Simulation summary

LiPN2 [I-42d], (101) surface, ending in half a plane of N over Li / r²SCAN / Δz of surface N (positive away from the slab center): 0.10 Å